With HSE12s, we obtain for cubic ordered Co3Si0.5Ge0.5 (Fm-3m) a cell volume V of 392.9 Å³ and a number of atoms in the cell of 32.

Calculations on CdBeTe2 (I-42d) with r²SCAN+rVV10 yield a cell volume V (Z = 4) of 444.0 Å³.

Calculations on GeSi7 (P-43m) with PBE yield a cell volume V of 166.3 Å³ and a number of formula units Z of 1.

With B3LYP, we obtain for GeO2 (C2/m) a cell volume V (30 atoms) of 380.4 Å³ and a volume per atom of 12.68 Å³.

With PBEsol, we obtain for trigonal Pb2RaP2 (P-3m1) a cell volume V of 154.8 Å³, a number of atoms in the cell of 5 and a volume per atom of 30.95 Å³.

With PBEsol, we obtain for TiV3O6 (R3) (remark: doubtful) a cell volume V (hexagonal axes) of 287.9 Å³ and a number of atoms in the cell of 30.

Calculations on hexagonal close-packed zirconium with PBEsol yield a cell volume V of 44.92 Å³ and a number of atoms in the cell of 2.

With PET-MAD-S 1.6 (machine-learned potential), we obtain for orthorhombic TiAg2BeTe4 (Ama2) a cell volume V of 932.2 Å³, a number of atoms in the cell of 32 and a volume per atom of 29.13 Å³.

With r²SCAN+rVV10, we obtain for orthorhombic yttrium(III) iodide (Cmcm) a cell volume V of 582.2 Å³ and a number of atoms in the cell of 16.

With r2SCAN, we obtain for monoclinic Cu10Ag4PtNi (Pm) a cell volume V of 211.4 Å³ and a number of atoms in the cell of 16.

With PBEsol, we obtain for PdMnSbBi (P3m1) a cell volume V of 83.83 Å³, a number of formula units Z of 1 and a volume per atom of 20.96 Å³.

Calculations on monoclinic HfCl2I2 (P2/c) with HSE06+D3 yield a cell volume V of 368.6 Å³ and a number of atoms in the cell of 10.

With LDA, we obtain for orthorhombic rubidium hydroxide (Cmcm) a cell volume V (12 atoms) of 175.0 Å³.

With PBE, we obtain for Lu4CoSn8 (Pmm2) a cell volume V (13 atoms) of 316.0 Å³.

Calculations on rhombohedral Rh3SbS6 (R3) with r2SCAN yield a cell volume V (hexagonal axes, Z = 3) of 545.4 Å³ and a volume per atom of 18.18 Å³.

With r2SCAN, we obtain for tetragonal Cu2BaSe2 (I4/mmm) a cell volume V of 215.2 Å³ and a number of formula units Z of 2.